First-principles data

| crystal | space group | functional | result |
|---|---|---|---|
| monoclinic lithium manganese oxide LiMnO2 | P21/c, No. 14 | r²SCAN+U | cell volume V 143.2 Å³; number of formula units Z 4 |
| Sm2Zn(SO4)2(TeO3)2 | P-1 | r²SCAN | cell volume V (Z = 1) 295.9 Å³ |
| SrCo2O4 | Pnma | GGA-PBEsol | cell volume V 275.2 Å³; number of formula units Z 4; volume per atom 9.830 Å³ |
| triclinic sodium lithium cobalt oxide Na3LiCo2O6 | P1, No. 1 | r²SCAN | cell volume V 157.7 Å³; number of atoms in the cell 12 |
| orthorhombic cadmium niobium oxide CdNb2O6 | Pbcn, No. 60 | HSE | cell volume V (Z = 4) 438.1 Å³ |
| rhombohedral intermetallic Hf3ZrNi2Ga6 | R3m, No. 160 | SevenNet-0 (machine-learned potential) | cell volume V (hexagonal axes, 36 atoms) 577.6 Å³ |
| Zr3TaN | Pm-3m | HSEsol | cell volume V (Z = 1) 88.16 Å³ |
| stannite CuZn2InS4 | - | r²SCAN | cell volume V (16 atoms) 325.6 Å³; volume per atom 20.35 Å³ |
| monoclinic MgCd3Zn2Te5Se | Cm, No. 8 | GGA-PBEsol | cell volume V (Z = 2) 741.5 Å³ |
| tetragonal magnesium iridium beryllium boride Mg2Ir5BeB2 | P4/mbm, No. 127 | r²SCAN | cell volume V (20 atoms) 244.2 Å³; volume per atom 12.21 Å³ |
| tetragonal intermetallic MgLa2Zn3Al4 | P-4m2, No. 115 | r²SCAN+SOC | cell volume V (10 atoms) 208.0 Å³ |
| cubic calcium cadmium oxide CaCd3O4 | Pm-3m, No. 221 | r²SCAN+rVV10 | cell volume V (8 atoms) 104.2 Å³ |